Crystal  Symmetry  Functional  N(EF) [per eV per atom]
Ni16Y7  I-42m  r2SCAN  0.82
EuGe7Rh3  R-3c  r2SCAN  0.41
Ga6Tb  P4/nbm  r2SCAN  0.13
AuLaSi  P63/mmc  r2SCAN  0.36
SbTe2  Cmce  r2SCAN+rVV10  0.49
Ba3Ga3Zn  C2/m  r2SCAN  0.44
CuNiVZn  P4mm  r2SCAN  0.63
Ba2GaGePt6  R-3m  r2SCAN  0.49
Ir2PdY3  P4/mmm  r2SCAN  0.38
Br12Cu5Pu  C2/m  r2SCAN+U+rVV10  0.28
La2Ni3GaSi4  P-4m2  r2SCAN  0.38
Sc6Se5  C2/m  r2SCAN  0.56
Ge2Ni3Ru  Pmc21  r2SCAN  0.39
Ir4La2MgSi3  P-4m2  r2SCAN  0.65
FeIrRhW  I-4m2  r2SCAN  0.52
Fe3Ni2Pd  Cmmm  r2SCAN  0.55
BaCa2LaPd  P4/mmm  r2SCAN  0.68
NbPd2Ti  P4/mmm  r2SCAN  1.04
CoBe5  F-43m  r2SCAN  0.42
CoNi2Zn3  Cmmm  r2SCAN  0.32
AlHfRh  Pnma  r2SCAN  0.37
Nb12RuAl3  Pmmm  r2SCAN  0.91
Nb6VAu  Cmmm  r2SCAN  0.90
SiTi3  P63/mmc  r2SCAN  0.82